DFT results

Calculations on P_S in hexagonal MgNa6S4 in P63mc, hexagonal (site 2b at 1/3 2/3 0.06) with HSE06 (remark: further charges may be stable) yield a (3+/+) transition level above the valence band of 0.78 eV, a (3+/+) transition level below the conduction band of 2.78 eV, a (+/0) donor level above the valence band of 1.14 eV, a (+/0) donor level below the conduction band of 2.42 eV, a (0/-) acceptor level above the valence band of 1.85 eV and a (0/-) acceptor level below the conduction band of 1.71 eV.
Calculations on S on P's site in BaGe2P2 in P42mc with HSE06 yield a (+/0) donor level above the valence band of 1.24 eV and a (+/0) donor level below the conduction band of 0.01 eV.
With r2SCAN, we obtain for the (O_S + H_i) complex in 2H-tungsten(IV) sulfide in P63/mmc, hexagonal a (+/0) donor level above the valence band of 0.95 eV.
Calculations on Li_Zn in gahnite (zinc aluminate) with r2SCAN with HSE06 band edges (remark: further charges may be stable) yield a (0/-) acceptor level above the valence band of 1.21 eV and a (0/-) acceptor level below the conduction band of 4.78 eV.
With HSE06, we obtain for Al on Li's site in ferroelectric LiNbO3 in R3c (remark: further charges may be stable) a (2+/+) double donor level above the valence band of 4.38 eV and a (2+/+) double donor level below the conduction band of 0.75 eV.
With HSE06, we obtain for Cd_i in orthorhombic ordered Cd0.5Zn0.5Se in Pmn21, orthorhombic (remark: further charges may be stable) a (2+/+) double donor level above the valence band of 1.47 eV, a (2+/+) double donor level below the conduction band of 0.38 eV, a (+/0) donor level above the valence band of 1.74 eV and a (+/0) donor level below the conduction band of 0.11 eV.
With HSE06, we obtain for Mg_Sc in orthorhombic Sc2Te3 (scandium sesquitelluride) in Fddd, orthorhombic (site 16g at 0.12 0.12 0.37) a (0/-) acceptor level above the valence band of 0.00 eV and a (0/-) acceptor level below the conduction band of 0.61 eV.
Calculations on Sn vacancy in TiSn2O4 in P42/mbc with r2SCAN with HSE06 band edges (remark: further charges may be stable) yield a (-/2-) double acceptor level above the valence band of 0.15 eV and a (-/2-) double acceptor level below the conduction band of 1.81 eV.